Calculated properties

ZrMn2 (P6_3/mmc, hexagonal) | r2SCAN meta-GGA | phonon free energy at 50 K 33 meV atom⁻¹ | phonon free energy at 100 K 31 meV atom⁻¹ | phonon free energy at 200 K 15 meV atom⁻¹ | phonon free energy at 298 K -12 meV atom⁻¹ | phonon free energy at 600 K -136 meV atom⁻¹ | phonon free energy at 1000 K -360 meV atom⁻¹